{"formula": "CuCo2F9", "sg": "C2", "xc": "HSE", "calculated least direct gap [eV]": 3.02}
{"formula": "HgC2NH2I2", "sg": "P-1", "xc": "r2SCAN+rVV10", "mean Bader basin volume (Hg) [Å³]": 25.7, "mean Bader basin volume (C) [Å³]": 9.9, "mean Bader basin volume (N) [Å³]": 14.1, "mean Bader basin volume (H) [Å³]": 6.5, "mean Bader basin volume (I) [Å³]": 48.9}
{"formula": "Cu4NiSi2S7", "sg": "P1", "case": "at 600 K", "xc": "r²SCAN", "frequency below which heat is carried in 100 nm grains (50%) [cm-1]": 45, "frequency below which heat is carried in 100 nm grains (90%) [cm-1]": 68}
{"formula": "Fe13Ga3", "sg": "Amm2", "case": "Fe and Ga on each other's sites, charge: 0", "xc": "r²SCAN", "energy to exchange two nearby atoms [eV]": 0.05}
{"formula": "Zr2Ru6B", "sg": "Fm-3m", "xc": "r²SCAN", "interband ε2 (0.5 eV)": 139, "interband ε2 (0.75 eV)": 72, "interband ε2 (1 eV)": 40, "interband ε2 (1.25 eV)": 34, "interband ε2 (1.5 eV)": 25, "interband ε2 (2 eV)": 23}
{"formula": "NiAuAs4", "sg": "P2_1/c", "xc": "r²SCAN", "reflectance (450 nm) [%]": 62, "reflectance (550 nm) [%]": 60, "reflectance (633 nm) [%]": 58, "reflectance (650 nm) [%]": 58}
{"formula": "Ba3F8", "sg": "Cm", "xc": "HSE", "sizes of the largest moments within atomic spheres (F) [μB]": 0.52}
{"formula": "Tl2AcBiS4", "sg": "P2/m", "xc": "r2SCAN+rVV10", "energy above hull [meV/atom]": 41, "cohesive energy [eV/atom]": 4.02, "density [g/cm³]": 7.01, "formation energy with spin-orbit coupling [eV/atom]": -1.016}